DFT results

Formula  Space group  Functional  Perceptual lightness L*  a*  Color parameter b*  Chroma C*
ScMnPd2  Fm-3m  r2SCAN  65  3  -1  3
hexagonal Zr3In3Al2  No. 189  r2SCAN  77  -3  4  5
orthorhombic Y2Ir2Ag  No. 71  r2SCAN  75  1  4  4
orthorhombic Mg3Rh2Cu3  No. 47  r2SCAN  80  2  3  4
hexagonal SrRh6SiAs3  No. 187  r2SCAN  77  2  -2  3
tetragonal Sr2Ir4GaGe3  No. 115  r2SCAN  77  4  -1  4
Sc6Ir5Cu  Immm  r2SCAN  76  3  21  21
orthorhombic Rh5In6  No. 71  r2SCAN  75  2  6  7
hexagonal Y3Mg3Pt2Al  No. 189  r2SCAN  82  -2  4  5
tetragonal ordered CsYbSb0.5P0.5  No. 99  r2SCAN+rVV10  55  1  -9  9
sudovikovite (platinum diselenide)  -  r2SCAN+rVV10  74  2  -5  5
TlHgAuTe2  P2/c  r2SCAN+rVV10  70  1  -2  2
Sr2Mg3Zn4Al  P-4m2  r2SCAN  82  8  4  9
hexagonal Pd6SiSb2  No. 189  r2SCAN  82  -2  7  8
tetragonal ZrTl  No. 123  r2SCAN  75  0.00  -2  2
tetragonal Sr2RhZn3Ge4  No. 115  r2SCAN  75  4  -5  6